r2SCAN run on Mg2CuN (Cmcm) finished: mean imaginary dielectric constant ε₂ due to interband transitions at wavelengths of 800 to 2500 nm = 15
r2SCAN run on Sr₂NiIr₂ intermetallic (Immm, orthorhombic) finished: formation energy = -0.3 eV atom⁻¹
r2SCAN run on Ba₆Zn₂Ta₃WO₁₈ (I4/mmm, tetragonal) finished: D_calc = 7.94 g/cm3, energy relative to competing phases = 34 meV per atom, crystal binding energy relative to isolated atoms = 6.25 eV atom⁻¹
r2SCAN run on La₆CoSn₂ intermetallic (P6̄2m, hexagonal), (0001) in-plane biaxial strain of +1.5% finished: lattice constant a = 8.591 Å, c-axis lattice parameter = 4.412 Å, D_calc = 6.653 g/cm3, mean nearest-neighbor separation = 3.172 Å, minimum first-shell distance around Co = 2.905 Å, distance from cobalt to the furthest atom in its first coordination sphere = 2.905 Å
r2SCAN+rVV10 run on RePCl₉ (P1̄, triclinic) finished: single-crystal elastic constant C11 = 23.1 GPa, single-crystal elastic constant C12 = 11.1 GPa, single-crystal elastic constant C13 = 7.9 GPa, single-crystal elastic constant C22 = 24.3 GPa, single-crystal elastic constant C23 = 9.7 GPa, single-crystal elastic constant C33 = 29.5 GPa
r2SCAN run on V₁₂MoSi₃ (vanadium molybdenum silicide) (Pmmm, orthorhombic) finished: modulus of elasticity in shear = 89.4 GPa, Young modulus = 234 GPa, Poisson ratio = 0.31, D_calc = 6.29 g/cm3, bulk modulus B = 206 GPa, elastic anisotropy (universal index) = 0.02
r2SCAN+rVV10 run on GaUCl₆ (gallium uranium chloride) (C2/m, monoclinic) finished: avg. Bader charge (Ga) = 0.83 e, avg. Bader charge (U) = 2.48 e, avg. Bader charge (Cl) = -0.55 e
r2SCAN run on K2UO4 (I4/mmm) finished: formation energy = -2.9 eV atom⁻¹ [experiment: formation enthalpy = -1920.7 kJ/mol (298.15 K, solution calorimetry)]
r2SCAN+rVV10 run on C₁₄H₁₈Br₄GeN₂ (Cmce, orthorhombic) finished: formation energy relative to the convex hull = 136 meV per atom, crystal binding energy relative to isolated atoms = 4.52 eV atom⁻¹, D_calc = 2.33 g/cm3
PBEsol run on ordered Ba₀.₅Sr₀.₅NiS₃ (P6̄m2, hexagonal), superlattice with 1/1 periodicity finished: highest Γ-point phonon frequency of the simulation cell = 359.9 1/cm
r2SCAN run on Ba₀.₃₅Sr₀.₆₅WO₄ (I4₁/a, tetragonal), random solid solution finished: ⟨d_NN(Sr–O)⟩ = 2.62 Å, ⟨d_NN(Ba–O)⟩ = 2.73 Å
r2SCAN+SOC run on SrAlGeF (P4/nmm) (remark: The undoped crystal's own electrons and holes change the coefficient by 10 μV/K or more up to 10²⁰ per cm³ at 300 K, up to 10²⁰ at 600 K and up to 10²¹ at 900 K, and the second set's often at heavier doping and lower temperature too. Those values hang on the overlap, and on giving electrons and holes the same relaxation time. r2SCAN can close a real gap. HSE06 gives these bands no gap) finished: S_a (undoped, 300 K) = 43 μV/K, S_a (undoped, 600 K) = 53 μV/K, S_a (undoped, 900 K) = 46 μV/K